compound	space group	functional	result
orthorhombic In$_4$HgPd	Imma, #74	PET-MAD-S 1.6 (machine-learned potential)	cell volume V 1152 Å³; number of formula units Z 8; volume per atom 23.99 Å³
monoclinic BiCdS$_2$Br	C2/m, #12	r²SCAN	unit cell volume 508.8 Å³; number of atoms in the cell 20; volume per atom 25.44 Å³
orthorhombic TiYNO$_2$	I2$_1$2$_1$2$_1$, #24	HSE06	cell volume 227.2 Å³; number of atoms in the cell 20; volume per atom 11.36 Å³
Li2Rh3B2	Pbam	r2SCAN+rVV10	unit cell volume 152.7 Å³; number of atoms in the cell 14; volume per atom 10.91 Å³
Ca5InGa2	I4/mcm	r²SCAN	conventional cell volume (Z = 4) 972.2 Å³; volume per atom 30.38 Å³
rhombohedral YLaO$_3$	R32, #155	r²SCAN	cell volume V (hexagonal axes) 480.9 Å³; number of atoms in the cell 30
CdSbAs	I212121	r2SCANh	cell volume V 339.1 Å³; number of formula units Z 4
orthorhombic Fe$_5$Si$_3$	Cmmm, #65	PET-OMat-S (machine-learned potential)	cell volume V 169.7 Å³; number of formula units Z 2; volume per atom 10.61 Å³
tetragonal HfTe$_4$	P4/mcc, #124	r2SCAN+rVV10	volume of the unit cell (Z = 2) 313.0 Å³
orthorhombic MoS	Pnma, #62	r2SCAN+rVV10	unit cell volume (Z = 4) 115.7 Å³
tetragonal Ag$_2$Sc	I4/mmm, #139	PBE	volume of the unit cell (6 atoms) 113.8 Å³
trigonal Cd$_6$S$_5$Se	P3m1, #156	r²SCAN	cell volume 311.3 Å³; number of atoms in the cell 12
C40 TiSi$_2$	P6$_2$22, #180	rMS-RPBEl	unit cell volume (9 atoms) 127.3 Å³
rhombohedral PaLa$_6$O$_{12}$	R$\bar{3}$, #148	r²SCAN	unit cell volume (hexagonal axes) 958.7 Å³; number of atoms in the cell 57
triclinic C$_{10}$H$_{12}$Sb$_2$O$_4$	P$\bar{1}$, #2	r2SCAN+D3(BJ)	unit cell volume 327.9 Å³; number of formula units Z 1; volume per atom 11.71 Å³
monoclinic LiBO$_2$	P2$_1$/c, #14	r²SCAN	unit cell volume (16 atoms) 147.5 Å³; volume per atom 9.220 Å³